First-principles data

Q: What does SevenNet-0 (machine-learned potential) give for SiSn (P3m1) (-1.2% biaxial strain in the (10-10) plane)?
A: The elastic strain energy is 1.287 meV/atom and the avg. in-plane stress (+ = tension) is -0.664 GPa.

Task: estimate the DFT (PBEsol) result for Rb2SiSb2 (Ibam, orthorhombic) (+1% equibiaxial strain in (010)).
Answer: elastic strain energy 1.042 meV/atom and avg. in-plane stress (+ = tension) 0.428 GPa

Q: What does vdW-DF3-opt1 give for CsHF (C2/m, monoclinic) ([100] axis strained uniaxially by -0.75%)?
A: The elastic strain energy is 0.182 meV/atom and the longitudinal stress in uniaxial tension (+) or compression (−) is -0.340 GPa.

Q: What does DFT-LDA give for SnHgAg2S2Se2 (Fmm2, orthorhombic) (+2.4% equibiaxial strain in (001))?
A: The elastic strain energy is 3.997 meV/atom and the avg. in-plane stress (+ = tension) is 1.062 GPa.